Calculated properties

With r²SCAN, we obtain for Ca6Se3O2 (space group C2/m) (-1% biaxial strain in the (001) plane) a maximum first-shell Se–neighbour separation r$_{max}$ of 2.909 Å and an out-of-plane strain ε$_{⊥}$ for the (001) orientation of 0.570 %.